compound, space group, system, method, remark, solution enthalpy at the solid solubility limit [eV], solute relaxation volume [Å³ per solute atom]
orthorhombic molybdenum hemicarbide, -, dilute Pd solute, r2SCAN, it replaces Mo, 1.49, 0.6
Heusler Rh2CuSn, -, dilute Zn solute, r2SCAN, it replaces Cu, -0.24, 1.2
hexagonal Zr2Fe3Si, #194, dilute As solute, r2SCAN, it replaces Si, 0.69, 3.1
tetragonal tungsten digermanide (WGe2), #139, dilute Sb solute, r2SCAN, it replaces Ge, 1.23, 7.7
orthorhombic ZrPtGe, #62, dilute Ag solute, r2SCAN, it replaces Pt, 0.51, 2.8
ZrNi2Zn20, Fd-3m, dilute Nb solute, r2SCAN, it replaces Zr, -0.44, -6.0